Calculated properties

Compound & Space group & Case & Method & Remark & Result \\
\hline
CuAuZnSnSe4 & I-4 & - & HSE06 & - & calculated bandgap 0.45 eV \\
UZr2TaC4 & R3m & - & r2SCAN & - & V/N 13.1 Å^3/atom \\
Y2Pd3PtIn2 & P3m1 & - & r2SCAN & - & energy width ΔE of the hyperbolic window 0.00 eV; mean interband ε″ (800–2500 nm) 30 \\
Ga$_6$PdY & P4/mmm, tetragonal & - & r2SCAN & - & L* (CIELAB colour) 82; a* value 0.00; CIE 1976 b* coordinate -1; CIELAB chroma 1 \\
Am$_6$YO$_{12}$ & R-3, rhombohedral & - & r2SCAN & - & Fermi-level DOS including spin-orbit effects 0.65 per eV per atom \\
GeC & R-3m, rhombohedral & +3% biaxial strain in the (10-10) plane, other dimensions held & PBEsol & - & strain-induced change in total energy 26.90 meV atom⁻¹; avg. in-plane stress (+ = tension) 11.13 GPa \\
chalcopyrite GaAgTe$_2$ & - & $\mathrm{Ru_{Ag}}$, 1 in 8 & AK13 & doubtful & total spin moment m$_s$ of the cell 0.333 μ_B; max. atomic spin moment m$_s$ 0.253 μ_B \\
Pu$_2$CaSr$_3$N$_6$ & C2/m, monoclinic & - & r2SCAN & - & Pu–N nearest-neighbor distance 2.03 Å; Ca–N nearest-neighbor distance 2.41 Å; Sr–N nearest-neighbor distance 2.52 Å \\
β-Ga$_2$O$_3$ & C2/m, monoclinic & ($\mathrm{Li_{Ga}}$–$\mathrm{H_{i}}$) defect complex & HSE06 & the host may rearrange around Li_Ga–H_i(+2) & ε(2+/+) − E$_v$ 0.62 eV; E$_c$ − ε(2+/+) 3.56 eV \\
α-TiNBr & Pmmn, orthorhombic & $\mathrm{H_{i}}$ & HSE06 & - & ε(+/0) − E$_v$ 1.59 eV; E$_c$ − ε(+/0) 0.01 eV \\
HfNa$_2$TeO$_6$ & R-3, rhombohedral & - & r2SCAN & - & Hf NQCC (absolute value) 184 MHz; highest nuclear quadrupole resonance frequency of hafnium 39.5 MHz; principal component of the electric field gradient at the tellurium site -0.053 ×10²¹ V/m²; electric field gradient asymmetry η at the tellurium nucleus 0.00; principal component of the electric field gradient at the oxygen site 11.2 ×10²¹ V/m²; electric field gradient asymmetry η at the oxygen nucleus 0.03 \\
AuAsS & Pca21 & - & r2SCAN+SOC & The undoped crystal's own electrons and holes change the coefficient by 10 μV/K or more up to 10¹⁸ per cm³ at 600 K and up to 10¹⁹ at 900 K, and the second set's often at heavier doping and lower temperature too. Those values hang on the gap, and on giving electrons and holes the same relaxation time. r2SCAN usually makes a gap too narrow. HSE06 gives these bands a gap of 0.84 eV & intrinsic c-axis conductivity per unit relaxation time (σ$_c$/τ) at T = 300 K 0.00015 ×10¹⁸ per Ω m s; intrinsic c-axis conductivity per unit relaxation time (σ$_c$/τ) at T = 600 K 0.061 ×10¹⁸ per Ω m s; intrinsic c-axis conductivity per unit relaxation time (σ$_c$/τ) at T = 900 K 0.54 ×10¹⁸ per Ω m s \\
MgBa$_3$Sb$_2$O$_9$ & P6$_3$/mmc, hexagonal & $\mathrm{Sb_{Mg}}$ & r2SCAN with HSE06 band edges & further charges may be stable & luminescence band width at 300 K for capture of a hole by the defect with charge +1 0.67 eV \\
PbCsF$_3$ & R3c, rhombohedral & - & r2SCAN & signs depend on the cell's orientation & ionic Pockels coefficient r51 5.30 pm/V; ionic Pockels coefficient r22 4.85 pm/V; ionic Pockels coefficient r13 5.20 pm/V; ionic Pockels coefficient r33 4.52 pm/V \\
CeSn & P63/mmc & - & r2SCAN & - & V/N 33.2 Å^3/atom \\
WC (11-20) (P-6m2)/Ga$_2$O$_3$ (0001) (R-3c) & - & - & r2SCAN+rVV10 & this method failed a lab check: work of separation & work of interfacial separation 2.05 J m⁻² \\